crystal & space group & theory & remark & result \\
\hline
SrIn$_2$Ge$_2$O$_8$ & P$\bar{3}$, no. 147 & rev-vdW-DF2 & - & direction-averaged hole mass m$_h$ (harmonic mean) 6.462 m0 \\
KF$_5$ & I4$_1$/amd, no. 141 & r2SCAN+D3(BJ) & - & direction-averaged hole mass m$_h$ (harmonic mean) 0.539 m0 \\
Mg$_3$ZnS$_3$Te & R3m, no. 160 & HISS & doubtful & direction-averaged hole mass m$_h$ (harmonic mean) 0.535 m0 \\
Rb$_3$BiSe$_4$ & I$\bar{4}$3m, no. 217 & PBEsol & - & direction-averaged hole mass m$_h$ (harmonic mean) 1.605 m0; elastic stiffness coefficient c$_{11}$ 28.75 GPa; elastic stiffness coefficient c$_{12}$ 5.13 GPa; elastic stiffness coefficient c$_{44}$ -1.11 GPa \\